At the r²SCANh level, Rb2LiLuCl6 [Fm-3m, no. 225] shows a cell volume V of 1078 Å³, a number of formula units Z of 4 and a volume per atom of 26.95 Å³.
According to r2SCAN meta-GGA, Li2EuGeS4 [I-42m, no. 121] has a unit cell volume of 328.8 Å³ and a number of atoms in the cell of 16.
According to SevenNet-l3i5 (machine-learned potential), YRu4As10P2 [P1] has a unit cell volume of 306.8 Å³, a number of atoms in the cell of 17 and a volume per atom of 18.05 Å³.
At the rVV10 level, C15 GdRh2 shows a conventional cell volume (Z = 8) of 444.2 Å³ and a volume per atom of 18.51 Å³.
According to MACE-MPA-0 (machine-learned potential), KHfCl3 [P63/mmc, no. 194] has a unit cell volume (Z = 2) of 265.0 Å³ and a volume per atom of 26.50 Å³.
At the DFT (PBE) level, cubic CsMnF3 [Pm-3m] (remark: not the ground state) shows a cell volume of 84.59 Å³, a number of formula units Z of 1 and a volume per atom of 16.92 Å³.
According to DFT (PBEsol), LaNiCd [P-62m, no. 189] has a unit-cell volume of 190.6 Å³ and a number of formula units Z of 3.
According to r²SCAN-L, CdNbCu4 [F-43m, no. 216] has a cell volume V (24 atoms) of 336.2 Å³.
According to PET-MAD-S 1.6 (machine-learned potential), CsKClI [R3m, no. 160] has a volume of the unit cell (hexagonal axes) of 515.7 Å³ and a number of formula units Z of 3.
According to r2SCAN meta-GGA, Zr5Ir3C [P63/mcm] has a unit cell volume (18 atoms) of 313.9 Å³ and a volume per atom of 17.44 Å³.
According to PET-MAD-S 1.6+D3(BJ) (machine-learned potential), In2GaAlAs4 [Cm, no. 8] has a volume of the conventional unit cell of 401.7 Å³, a number of formula units Z of 2 and a volume per atom of 25.10 Å³.
According to r2SCAN meta-GGA, LaFe3CoSb12 [R-3, no. 148] has a unit cell volume (hexagonal axes) of 1139 Å³, a number of formula units Z of 3 and a volume per atom of 22.33 Å³.
At the vdW-DF2 level, σ-Ta2Al [P42/mnm, no. 136] shows a unit cell volume (Z = 10) of 538.2 Å³.
At the HISS level, Sr4CdHgAs4 [Cm, no. 8] shows a unit cell volume of 576.1 Å³ and a number of formula units Z of 2.
According to r2SCAN meta-GGA, Ag2CrO4 (silver chromate) [Fddd, no. 70] has a cell volume of 771.7 Å³ and a number of atoms in the cell of 56.
According to HSEsol, rock-salt SrS [Fm-3m] has a unit-cell volume of 213.5 Å³, a number of formula units Z of 4 and a volume per atom of 26.69 Å³.